DFT results

Sc<sub>2</sub>Ru<sub>5</sub>GaB<sub>2</sub> in P4/mbm; r²SCAN; energy above the hull (EAH) 0.0 meV atom⁻¹; crystal binding energy relative to isolated atoms 6.08 eV per atom; electronic DOS g(E<sub>F</sub>) 0.77 per eV per atom; bare electronic specific heat coefficient γ 18.1 mJ/(mol K²); calculated density 8.72 g/cm³
Rh<sub>4</sub>IrPt<sub>3</sub> in C2/m; r²SCAN; energy above the hull (EAH) 18 meV atom⁻¹; crystal binding energy relative to isolated atoms 5.76 eV per atom; electronic DOS g(E<sub>F</sub>) 1.37 per eV per atom; bare electronic specific heat coefficient γ 25.76 mJ/(mol K²); calculated density 17.2 g/cm³; spin-orbit-corrected formation energy per atom -0.031 eV per atom
ScIn<sub>2</sub> in I4<sub>1</sub>/amd; r²SCAN; energy above the hull (EAH) 7 meV atom⁻¹; crystal binding energy relative to isolated atoms 3.40 eV per atom; electronic DOS g(E<sub>F</sub>) 0.56 per eV per atom; bare electronic specific heat coefficient γ 3.96 mJ/(mol K²); calculated density 6.72 g/cm³
K<sub>4</sub>LiPa<sub>3</sub>S<sub>8</sub> in R-3m; r2SCAN+rVV10; energy above the hull (EAH) 44 meV atom⁻¹; crystal binding energy relative to isolated atoms 4.91 eV per atom; electronic DOS g(E<sub>F</sub>) 0.40 per eV per atom; bare electronic specific heat coefficient γ 14.9 mJ/(mol K²); calculated density 4.48 g/cm³; spin-orbit-corrected formation energy per atom -1.749 eV per atom
La2Mg2Rh4B in I4/mmm; r²SCAN; energy above the hull (EAH) 94 meV atom⁻¹; crystal binding energy relative to isolated atoms 4.93 eV per atom; electronic DOS g(E<sub>F</sub>) 0.50 per eV per atom; bare electronic specific heat coefficient γ 10.53 mJ/(mol K²); calculated density 7.68 g/cm³
SrAgIn3 in Cmcm; r²SCAN; energy above the hull (EAH) 0.0 meV atom⁻¹; crystal binding energy relative to isolated atoms 2.79 eV per atom; electronic DOS g(E<sub>F</sub>) 0.36 per eV per atom; bare electronic specific heat coefficient γ 4.25 mJ/(mol K²); calculated density 6.71 g/cm³
ScMgIn in P-62m; r²SCAN; energy above the hull (EAH) 18 meV atom⁻¹; crystal binding energy relative to isolated atoms 3.08 eV per atom; electronic DOS g(E<sub>F</sub>) 0.17 per eV per atom; bare electronic specific heat coefficient γ 1.23 mJ/(mol K²); calculated density 4.46 g/cm³
Sc6Zn5In in Immm; r²SCAN; energy above the hull (EAH) 6 meV atom⁻¹; crystal binding energy relative to isolated atoms 3.25 eV per atom; electronic DOS g(E<sub>F</sub>) 0.74 per eV per atom; bare electronic specific heat coefficient γ 20.9 mJ/(mol K²); calculated density 5.14 g/cm³
NbRhB<sub>3</sub> in Cmcm; r²SCAN; energy above the hull (EAH) 0.0 meV atom⁻¹; crystal binding energy relative to isolated atoms 6.73 eV per atom; electronic DOS g(E<sub>F</sub>) 0.23 per eV per atom; bare electronic specific heat coefficient γ 2.70 mJ/(mol K²); calculated density 8.05 g/cm³
Pu<sub>3</sub>Br<sub>3</sub>Cl<sub>4</sub> in I-43d; r2SCAN+rVV10; energy above the hull (EAH) 0.0 meV atom⁻¹; crystal binding energy relative to isolated atoms 4.33 eV per atom; electronic DOS g(E<sub>F</sub>) 1.19 per eV per atom; bare electronic specific heat coefficient γ 28.0 mJ/(mol K²); calculated density 6.79 g/cm³; spin-orbit-corrected formation energy per atom -2.171 eV per atom
Ag14AuBi in Amm2; r²SCAN; energy above the hull (EAH) 45 meV atom⁻¹; crystal binding energy relative to isolated atoms 2.84 eV per atom; electronic DOS g(E<sub>F</sub>) 0.28 per eV per atom; bare electronic specific heat coefficient γ 10.7 mJ/(mol K²); calculated density 10.98 g/cm³; spin-orbit-corrected formation energy per atom 0.036 eV per atom
Mn<sub>2</sub>PdPt<sub>3</sub> in Pmc2<sub>1</sub>; r²SCAN; energy above the hull (EAH) 7 meV atom⁻¹; crystal binding energy relative to isolated atoms 5.16 eV per atom; electronic DOS g(E<sub>F</sub>) 0.43 per eV per atom; bare electronic specific heat coefficient γ 6.12 mJ/(mol K²); calculated density 14.9 g/cm³; spin-orbit-corrected formation energy per atom -0.540 eV per atom
Ti<sub>3</sub>Pd<sub>2</sub>Zn<sub>2</sub> in R-3m; r²SCAN; energy above the hull (EAH) 70 meV atom⁻¹; crystal binding energy relative to isolated atoms 4.00 eV per atom; electronic DOS g(E<sub>F</sub>) 0.58 per eV per atom; bare electronic specific heat coefficient γ 9.52 mJ/(mol K²); calculated density 7.69 g/cm³
Sr<sub>2</sub>Pt<sub>4</sub>Al<sub>3</sub>Ge in P-4m2; r²SCAN; energy above the hull (EAH) 51 meV atom⁻¹; crystal binding energy relative to isolated atoms 5.10 eV per atom; electronic DOS g(E<sub>F</sub>) 0.45 per eV per atom; bare electronic specific heat coefficient γ 10.6 mJ/(mol K²); calculated density 9.36 g/cm³; spin-orbit-corrected formation energy per atom -0.981 eV per atom
Ba<sub>8</sub>Pd<sub>5</sub>Ag in I-4; r²SCAN; energy above the hull (EAH) 27 meV atom⁻¹; crystal binding energy relative to isolated atoms 3.29 eV per atom; electronic DOS g(E<sub>F</sub>) 0.66 per eV per atom; bare electronic specific heat coefficient γ 21.8 mJ/(mol K²); calculated density 5.96 g/cm³
Ca<sub>7</sub>Bi<sub>3</sub>N<sub>2</sub> in I4/mmm; r2SCAN+rVV10; energy above the hull (EAH) 29 meV atom⁻¹; crystal binding energy relative to isolated atoms 3.90 eV per atom; electronic DOS g(E<sub>F</sub>) 0.27 per eV per atom; bare electronic specific heat coefficient γ 7.6 mJ/(mol K²); calculated density 5.14 g/cm³; spin-orbit-corrected formation energy per atom -1.168 eV per atom